Computed values

| crystal | space group | case | theory | remark | result | experimental value |
|---|---|---|---|---|---|---|
| GeC7 | P-43m | - | PET-OMat-S (machine-learned potential) | - | Tr(κ_L)/3 at 300 K 111.2 W m⁻¹ K⁻¹; orientation-averaged phonon thermal conductivity at 300 K for isotopically pure material 135.8 W m⁻¹ K⁻¹ | - |
| K4SSe | P4/mmm, #123 | - | r2SCAN meta-GGA | doubtful: two programs disagree under PBEsol | Tr(κ_L)/3 at 300 K 2.662 W m⁻¹ K⁻¹; lattice thermal conductivity κ_⊥ (normal to c) at 300 K 2.772 W m⁻¹ K⁻¹ | - |
| wurtzite ZnO | P63mc | - | PET-MAD-S 1.6 (machine-learned potential) | - | Tr(κ_L)/3 at 300 K 52.88 W m⁻¹ K⁻¹; lattice thermal conductivity κ_⊥ (normal to c) at 300 K 48.19 W m⁻¹ K⁻¹; c-axis κ_lat at 300 K 62.27 W m⁻¹ K⁻¹; orientation-averaged phonon thermal conductivity at 300 K for isotopically pure material 59.36 W m⁻¹ K⁻¹ | thermal conductivity 60 W/(m K) (ceramic, 298 K, 0.5% porosity), thermal conductivity 60 W/(m K) (wurtzite, in the basal plane), thermal conductivity 54 W/(m K) (single crystal, along c, 300 K) |
| In2AlP2As | I-4m2, #119 | under 3 GPa pressure | PET-OMAD-S (machine-learned potential) | - | Tr(κ_L)/3 at 300 K 15.03 W m⁻¹ K⁻¹; lattice thermal conductivity κ_⊥ (normal to c) at 300 K 17.39 W m⁻¹ K⁻¹; orientation-averaged phonon thermal conductivity at 300 K for isotopically pure material 15.05 W m⁻¹ K⁻¹ | - |
| GaAl2N3 | Immm, #71 | under 2 GPa pressure | PET-OMat-S+D3(BJ) (machine-learned potential) | - | Tr(κ_L)/3 at 300 K 28.01 W m⁻¹ K⁻¹; orientation-averaged phonon thermal conductivity at 300 K for isotopically pure material 28.24 W m⁻¹ K⁻¹ | - |
| zinc-blende CdSe | F-43m | - | r2SCAN meta-GGA | - | Tr(κ_L)/3 at 300 K 8.723 W m⁻¹ K⁻¹; orientation-averaged phonon thermal conductivity at 300 K for isotopically pure material 9.038 W m⁻¹ K⁻¹ | CdSe (hexagonal, P63mc): thermal conductivity 0.09 W/(cm K) |
| Mg2ZnO3 | I4/mmm, #139 | uniaxial strain ε = +1.2% along [110] | PET-MAD-S 1.6 (machine-learned potential) | - | Tr(κ_L)/3 at 300 K 16.54 W m⁻¹ K⁻¹; lattice thermal conductivity κ_⊥ (normal to c) at 300 K 18.13 W m⁻¹ K⁻¹; orientation-averaged phonon thermal conductivity at 300 K for isotopically pure material 17.07 W m⁻¹ K⁻¹ | - |
| 8H-silicon carbide | P63mc, #186 | - | PET-MAD-S 1.6 (machine-learned potential) | - | Tr(κ_L)/3 at 300 K 336.4 W m⁻¹ K⁻¹; lattice thermal conductivity κ_⊥ (normal to c) at 300 K 374.8 W m⁻¹ K⁻¹; c-axis κ_lat at 300 K 259.6 W m⁻¹ K⁻¹; orientation-averaged phonon thermal conductivity at 300 K for isotopically pure material 371.6 W m⁻¹ K⁻¹ | SiC (4H, P63mc): thermal conductivity 4.9 W/(cm K) (298 K, high purity), thermal conductivity 345 W/(m K) (single crystal, along c, 300 K, semi-insulating); SiC (6H, P63mc): thermal conductivity 4.9 W/(cm K) (in the basal plane, 298 K) |
| cubic VFeSb | - | - | PET-OMat-S (machine-learned potential) | - | Tr(κ_L)/3 at 300 K 19.08 W m⁻¹ K⁻¹; orientation-averaged phonon thermal conductivity at 300 K for isotopically pure material 19.21 W m⁻¹ K⁻¹ | thermal conductivity 13 W/(m K) (half-Heusler, 298 K) |